Formula, Symmetry, Case, Method, Result
CH5NO2, Pc, at p = 4 GPa, r2SCAN+D3(BJ), cell volume per atom 7.2 Å³ per atom
TiSnO4, Cmmm, -, r2SCAN, cell volume per atom 11.3 Å³ per atom
Ac3FeO6, Cmc21, -, r2SCAN+U, magnetic moment per atom 0.50 μB/atom
Rb2AgAsS4 (0 0 1), P-1, "S-terminated, with Rb beneath, from the bulk band edges", r2SCAN+rVV10, surface ionization potential 4.54 eV
BaNi2P4, Fddd, -, r2SCAN, real permittivity ε′ at 633 nm 7.2; imaginary part of the dielectric function at 633 nm 13
Ca3Ir2As4, C2/m, -, r2SCAN, absorption cross section per unit volume of a small sphere in water from 400 to 700 nm 18 μm²/μm³; absorption cross section per unit volume of a small sphere in water from 700 to 1350 nm 6.5 μm²/μm³
NaLi2BeF6, C2/c, -, r2SCAN, valence band edge splitting ΔE_v between spin channels 0.03 eV; opposite-spin CBM relative to the overall CBM 6.03 eV
LaCuFeO4(O2), P1, -, r2SCAN+U, separation of the two highest valence bands in the VBM spin channel 0.02 eV
NiSiP2, P-4m2, -, PBEsol+DMFT, maximum long-time d-shell magnetic moment in the paramagnetic phase 0.085 μ_B; largest instantaneous d-shell moment m_inst 1.019 μ_B; quasiparticle mass enhancement factor m*/m_b 1.235
ScTi4N6, Cmcm, -, r2SCAN, L* value 64; a* -2; yellowness (b*) -8; C* value in CIELAB color space 8
Sc4Ir2ZnGa, R-3m, -, r2SCAN, L* value 65; a* 10; yellowness (b*) -4; C* value in CIELAB color space 10
V4Co5, I4/mmm, -, r2SCAN, second-order elastic constant C11 331 GPa; second-order elastic constant C12 130 GPa; second-order elastic constant C13 163 GPa; second-order elastic constant C33 191 GPa; second-order elastic constant C44 128 GPa; second-order elastic constant C66 63.1 GPa